r²SCAN gives Ba₂SrLaO₄ (P2/m) a product of resistivity and electron mean free path along the least favourable axis of 28.6 ×10⁻¹⁶ Ω m². r²SCAN gives Au₄Zn₃ (R3̄m) an intensity reflection coefficient at 450 nm of 71 %, an intensity reflection coefficient at 550 nm of 78 %, an intensity reflection coefficient at 633 nm of 88 % and an intensity reflection coefficient at 650 nm of 89 %. r²SCAN predicts that Ca3Ga3TaSi2O14 (P321) has an rms displacement of Si along c at 298 K of 0.076 Å, a root-mean-square displacement of silicon perpendicular to the c axis at 298 K of 0.081 Å, an rms displacement of O along c at 298 K of 0.096 Å and a root-mean-square displacement of oxygen perpendicular to the c axis at 298 K of 0.109 Å. r²SCAN predicts that BaCu₄Se₄ (I4/m) has a principal component of the electric field gradient at the barium site of -1.63 ×10²¹ V/m², an asymmetry parameter of the electric field gradient at Ba of 0.00, a modulus of the barium nuclear quadrupole coupling e²Qq/h of 9.30 MHz, a maximum barium nuclear quadrupole resonance (NQR) frequency of 4.65 MHz, a principal component of the electric field gradient at the copper site of 2.12 ×10²¹ V/m² and an asymmetry parameter of the electric field gradient at Cu of 0.29. GGA-PBEsol gives BaRuFeSe₆ (P312) a DOS within ~0.2 eV of E_F of 0.560 states/eV per atom, a DOS spin polarization near E_F of 5.42 %, a C11 of 71.76 GPa, a C12 of 60.25 GPa, a C13 of 43.49 GPa and a C33 of 60.85 GPa. r2SCAN shifted to the HSE06 gap gives TlCuO (I-4m2) a long-wavelength index of refraction of 2.77, a high-frequency dielectric constant ε_∞ of 7.66, a refractive index at a wavelength of 589 nm of 3.40, a birefringence Δn at long wavelengths of 0.299, an optical anisotropy Δn (589 nm) of 0.683 and a lowest photon energy with direct absorption coefficient α_dir ≥ 1 μm⁻¹ of 1.84 eV. GGA-PBEsol predicts that LiLaTe₂ (R3̄m) has a volume of 30 Å³ per atom. r2SCAN and r2SCAN+rVV10 gives AgGaGeSe₄ (I4̄) a high-frequency dielectric constant ε_∞ of 7.71, a lattice contribution to the permittivity ε_latt of 2.61, a refr. index of 2.78, a birefringence of 0.009, a sub-bandgap reflectance of 0.221 and an optical polarizability of 28.7 Å³ per formula unit. r²SCAN gives Ca₃PdAl₃Ge₂ (P6̄2m) an unscreened Drude plasma frequency ħω_p of 3.36 eV, a smallest principal Drude plasma energy ħω_p of 2.90 eV, a lowest plasmon energy of 13.87 eV, a percentage of solar radiation absorbed by an opaque slab of 48 %, a luminous transmittance T_lum for a 10 nm thin film of 19 % and a spectral width of the hyperbolic regime of 0.00 eV. r²SCAN gives MgB7 (Imma) an elastic constant C11 of 530 GPa, an elastic constant C12 of 37.1 GPa, an elastic constant C13 of 89.4 GPa, an elastic constant C22 of 413 GPa, an elastic constant C23 of 44.8 GPa and an elastic constant C33 of 442 GPa. r²SCAN gives the Pd₃Zn₄ (001) surface (Immm) a workfunction of 3.4 eV. r2SCAN with spin–orbit coupling predicts that ordered Na₀.₅Li₁.₅CeSe₃ (C2/m) has a spin splitting ΔE_VB of 0.00 meV, a coefficient α of the SOC-induced valence-band spin splitting of 0.00 eV Å, a spin splitting of the conduction band of 0.00 meV and a conduction-band spin-splitting coefficient α of 0.00 eV Å.